zincblende gallium arsenide in F-43m | GGA-PBEsol (remark: doubtful) | mean κ_lat of the monoisotopic crystal at T = 300 K: 36.31 W/m-K